Task: estimate the PBE+D3 result for CsErZnSe$_{3}$ (cesium erbium zinc selenide) (Cmcm).
Answer: volume of the conventional unit cell (Z = 4) 696.5 Å³ and volume per atom 29.02 Å³